DFT results

Crystal; Symmetry; System; Theory; Remark; Result
Zr2NiBi; P21/m; -; DFT (r2SCAN); -; heat of formation -0.41 eV atom⁻¹
TiVFe2; Fm-3m; -; DFT (r2SCAN); -; "CIELAB lightness L* 76; CIELAB a* (+ red, − green) 0.00; b* (CIELAB color) 4; CIE 1976 a,b chroma 4"
Cs2Al2O(AsO4)2; P-1; at a temperature of 300 K; DFT (r2SCAN); -; median vg of heat-carrying phonons along the direction of lowest κ 1.4 km s⁻¹
Mg3PN; P21/m; -; r²SCAN shifted to the HSE06 gap; -; "calculated onset energy in excess of the band gap Eg 0.12 eV; direct optical absorption onset E_onset at 10 μm⁻¹ 3.51 eV; optical absorption coefficient for vertical transitions at a wavelength of 589 nm 0.00 per μm; ideal solar cell efficiency η (thickness L = 0.5 μm, direct absorption) 12.4 %"
SrMg4AgZn2; R-3m; -; PET-MAD-S 1.6 (machine-learned potential); -; "G_VRH 17.28 GPa; Young's modulus (Voigt–Reuss–Hill average) 44.71 GPa; elastic stiffness c11 75.78 GPa; elastic stiffness c12 25.19 GPa; elastic stiffness c13 22.28 GPa; elastic stiffness c33 45.02 GPa"
VMnFeGa; F-43m; double counting: fixed, kelvin: 600; PBEsol+DMFT at 600 K with a fixed double counting; -; smaller of the magnetic-ion shares of the valence and conduction band edge states in DMFT, taken as 0 when no gap exists or a wide band sets it 0.00 %
CrV3S6; P1; -; DFT (r2SCAN); -; magnetic moment per atom 0.90 μ_B/atom
BaSr2Al2Sb4; C2/m; -; r²SCAN+rVV10; -; worst-axis ρ0λ 909 ×10⁻¹⁶ Ω m²
Ca2LaBiO6; P21/c; -; DFT (r2SCAN); -; "elastic modulus c11 194 GPa; elastic modulus c12 89.3 GPa; elastic modulus c13 69.5 GPa; elastic modulus c22 230 GPa; elastic modulus c23 67.4 GPa; elastic modulus c33 184 GPa"
In2Al4P5As; P3m1; -; BEEF-vdW; -; compression modulus 71 GPa
EuAg4Sn; F-43m; -; PET-OMat-S (machine-learned potential); -; lowest optical-branch frequency at the BZ center (negative for an imaginary mode) 42.70 1/cm
Ru(0001) on a bismite-structured Bi2O3(010) substrate; -; -; r²SCAN+rVV10; this method failed a lab check: a work of adhesion's change between two substrates; "work of interfacial separation per unit area 1.14 J m⁻²; work of adhesion (capped at twice the metal surface energy) 1.14 J m⁻²; wetting angle θ 130 °"
Ca4Rh3C5; C2/m; -; DFT (r2SCAN); -; "R(450 nm) 37 %; R(550 nm) 37 %; R(633 nm) 41 %; R(650 nm) 43 %"
Ba2SrCaSb2O; Immm; -; r²SCAN + spin-orbit coupling; The undoped crystal's own electrons and holes change the coefficient by 10 μV/K or more up to 10¹⁹ per cm³ at 900 K, and the second set's often at heavier doping and lower temperature too. Those values hang on the gap, and on giving electrons and holes the same relaxation time. r2SCAN usually makes a gap too narrow. HSE06 gives these bands a gap of 0.76 eV; "intrinsic carrier density at 300 K 1e+14 per cm³; intrinsic carrier density at 600 K 7.2e+16 per cm³; intrinsic carrier density at 900 K 9e+17 per cm³"
CuTi2S4; C2/m; -; DFT (r2SCAN); -; heat of formation -1.29 eV atom⁻¹
orthoenstatite-type MgGeO3; -; magnesium self-interstitial (Mg_i), at the defect's most favorable μ limit; r²SCAN with HSE06 band edges; -; formation energy (EF = Eg/2) 1.22 eV
SrAg2Si2; P4/nmm; -; DFT (r2SCAN); -; "Ag 4d electron count per atom (filled states) 9.7; EF-referenced center of mass of the occupied Ag 4d partial DOS -5.46 eV; Si 3p electron count per atom (filled states) 3.3; EF-referenced center of mass of the occupied Si 3p partial DOS -2.69 eV"
AgCoF3; P-1; -; r²SCAN+U; -; "VB1–VB2 splitting in the spin channel of the VBM 0.06 eV; energy offset to the valence-band maximum of the other spin channel 0.22 eV"
PrUP2; P4/mmm; -; DFT (r2SCAN); -; "density 7.33 g/cm³; energy relative to the most stable decomposition products 40 meV/atom; density of states at the Fermi level 0.41 per eV per atom"
Na3EuF7; Cm; -; hybrid DFT (HSE06); -; calculated bandgap energy 1.21 eV
KTi2F7; P2/m; -; r²SCAN+U; -; "energy above hull (E_hull) 3 meV/atom; density 3.34 g/cm³"
Fr2PtH4; I4/mmm; -; r²SCAN shifted to the HSE06 gap + spin-orbit coupling; -; "no(589 nm) 1.89; refractive index at 589 nm for light polarized along c 1.92"
La3In5O12; Ia-3d; -; Boltzmann equation in r²SCAN; -; "wave-like tunneling fraction of the lattice thermal conductivity at 300 K from the Boltzmann transport equation with r2SCAN 18.29 %; anisotropy factor κ_lat(max)/κ_lat(min) at T = 300 K from the BTE with the r2SCAN meta-GGA 1.00; 300 K lattice thermal conductivity (LTC) in the lowest-κ direction from r2SCAN Boltzmann transport calculations 4.19 W/m-K; mean ratio of phonon line width to phonon frequency at 300 K (DFT-BTE, r2SCAN) 2.49 %; Tr(κL)/3 at 300 K from DFT (r2SCAN) and the Boltzmann transport equation 4.19 W/m-K; r2SCAN orientationally averaged lattice thermal conductivity κ_lat for 20 nm grains at 300 K 1.72 W/m-K"
ThTe(100) [Pm-3m]/ZrO2(100) [P42/nmc] stack; -; -; r²SCAN+rVV10; -; "smallest cross-interface atomic separation 2.25 Å; potential step due to the interface dipole 2.01 eV"